DFT results

[r2SCAN shifted to the HSE06 gap] K3InW2O9 (P-3m1, trigonal): ordinary refractive index at 589 nm = 2.22, index of refraction for c-polarized light (589 nm) = 2.18
[DFT-r2SCAN] ordered Mg2.5Cd2.5Y (Pmma, orthorhombic), 2 + 2 superlattice: calculated E_g = 0.00 eV
[DFT-r2SCAN] CaYB2O6 (R-3, rhombohedral), C on the B site (CB), 1 in 8: substitution energy = 0.65 eV
[r2SCAN+rVV10] Ag2HgSiTe2Se2 (C2, monoclinic): enthalpy of formation = -0.19 eV per atom
[DFT-r2SCAN] Y3Cu2B2N3 (I4/mmm, tetragonal): reflectance at 450 nm = 23 %, reflectance at 550 nm = 22 %, reflectance at 633 nm = 38 %, reflectance at 650 nm = 42 %
[DFT-PBEsol] anti-Ruddlesden–Popper Ca4As2O: lowest zone-centre optic mode frequency (negative when imaginary) = 103.8 cm-1
[r2SCAN+rVV10] La6PS5 (C2/m, monoclinic): C44 = 69.3 GPa, C55 = 68.9 GPa, C66 = 47.9 GPa, C15 = -29.4 GPa, C25 = 29.4 GPa, C35 = 0.2 GPa
[r2SCAN+rVV10] Y4GePTe2 (P2/m, monoclinic): N_4d(E_F) of Y in states/(eV·Y atom) = 0.45, N_4s(E_F) of Ge in states/(eV·Ge atom) = 0.002, N_4p(E_F) of Ge in states/(eV·Ge atom) = 0.086, N_3p(E_F) of P in states/(eV·P atom) = 0.046, N_5s(E_F) of Te in states/(eV·Te atom) = 0.002, N_5p(E_F) of Te in states/(eV·Te atom) = 0.065
[r2SCAN with spin–orbit coupling] BaAg2GeSe4 (I222) (remark: The undoped crystal's own electrons and holes change the coefficient by 10 μV/K or more up to 10¹⁸ per cm³ at 600 K and up to 10¹⁹ at 900 K, and the second set's often at heavier doping and lower temperature too. Those values hang on the gap, and on giving electrons and holes the same relaxation time. r2SCAN usually makes a gap too narrow. HSE06 gives these bands a gap of 0.93 eV): intrinsic carrier concentration n_i at T = 300 K = 2e+15 per cm³, intrinsic carrier concentration n_i at T = 600 K = 3.6e+17 per cm³, intrinsic carrier concentration n_i at T = 900 K = 2.7e+18 per cm³
[DFT-r2SCAN] Ba3SrMg4F16 (Cm, monoclinic), at 300 K: 50% quantile of the κ_L-weighted phonon frequency distribution = 40 cm-1, 90% quantile of the κ_L-weighted phonon frequency distribution = 298 cm-1
[the RPA on formation and cohesion (on r2SCAN's orbitals)] koutekite (Cu5As2) (remark: from grey As): energy of formation from the elements within the RPA = 0.00 eV per atom
[r2SCAN+rVV10] CsKSiSe2S (C2/m): principal component of the electric field gradient at the cesium site = 4.58 ×10²¹ V/m², Cs-site field-gradient asymmetry parameter = 0.94, magnitude of the Cs quadrupole coupling constant = 0.380 MHz, max. NQR freq. (Cs) = 0.074 MHz, principal component of the electric field gradient at the potassium site = 0.82 ×10²¹ V/m², K-site field-gradient asymmetry parameter = 0.43